Computed values

1. CsPbI₂Br perovskite (space group P4/mmm): SCAN unit cell volume 234.9 Å³, number of formula units Z 1, volume per atom 46.99 Å³
2. Pt₄S₆SeTe (space group P3m1): r2SCAN+rVV10 volume of the conventional unit cell (12 atoms) 237.0 Å³
3. KCd₂InSe₂S₂ (space group Fmm2): PET-OMat-S+D3(BJ) (machine-learned potential) unit cell volume (32 atoms) 900.9 Å³
4. RbAlGeBr₆ (space group P312): DFT (PBEsol) unit-cell volume (Z = 1) 309.8 Å³, volume per atom 34.42 Å³
5. BaPbF₄ (space group P4/mmm): DFT (r2SCAN) cell volume V (Z = 1) 111.1 Å³
6. cubic Laves phase HfZn₂: PET-OMat-S (machine-learned potential) cell volume 396.6 Å³, number of atoms in the cell 24
7. BaMg₂(PO₄)₂ (space group P2₁/c): DFT (r2SCAN) unit cell volume (Z = 4) 778.4 Å³
8. Cs2Ce2SeS3 (space group P3m1): r2SCAN+rVV10 cell volume V 257.8 Å³, number of formula units Z 1
9. In₂Ga₃AlSb₅As (space group Cm): DFT (PBEsol) volume of the unit cell (24 atoms) 708.4 Å³, volume per atom 29.51 Å³
10. Ca₃Co₂O₆ (space group R-3c): PBE+U cell volume (hexagonal axes) 752.4 Å³, number of formula units Z 6
11. Hf6ON2 (space group P-31m): DFT (r2SCAN) unit cell volume 137.5 Å³, number of atoms in the cell 9
12. RbSnSb (space group P3m1): DFT (r2SCAN) conventional cell volume (Z = 1) 117.4 Å³
13. In5GaSb6 (space group C2/m): DFT (r2SCAN) volume of the unit cell 660.3 Å³, number of formula units Z 2
14. ScV₃As₅ (space group P-62m): DFT (PBEsol) unit cell volume (Z = 1) 204.7 Å³
15. BeP2 (space group P21/c): PET-OMAD-S (machine-learned potential) cell volume V (24 atoms) 383.4 Å³, volume per atom 15.98 Å³
16. baddeleyite-type TaNO: SevenNet-0 (machine-learned potential) volume of the unit cell (12 atoms) 131.0 Å³